Calculated properties

Calculations on tetragonal Ag₃Al₂InSe₆ [No. 82] with MACE-MPA-0 (machine-learned potential) yield a conventional cell volume (48 atoms) of 1276 Å³ and a volume per atom of 26.58 Å³.
With DFT (r2SCAN), we obtain for LiYbS2 [R-3m] a cell volume (hexagonal axes, 12 atoms) of 232.7 Å³.
Calculations on orthorhombic Se₂Sn [No. 72] with DFT-LDA yield a cell volume of 348.1 Å³ and a number of atoms in the cell of 12.
Calculations on orthorhombic AlZnZr₂ [No. 47] with DFT-LDA yield a cell volume V of 70.79 Å³ and a number of formula units Z of 1.
Calculations on tetragonal InN₂Y [No. 115] with DFT-LDA yield a unit cell volume of 65.22 Å³, a number of atoms in the cell of 4 and a volume per atom of 16.30 Å³.
With DFT (r2SCAN), we obtain for tetragonal CNi₂Si₂Th [No. 139] a volume of the unit cell of 173.6 Å³, a number of formula units Z of 2 and a volume per atom of 14.47 Å³.
With DFT (r2SCAN), we obtain for trigonal Al₃CuMo₄ [No. 156] a conventional cell volume of 120.8 Å³ and a number of atoms in the cell of 8.
With DFT (PBEsol), we obtain for Co2SbAsS2 [P21] a conventional cell volume of 179.3 Å³ and a number of atoms in the cell of 12.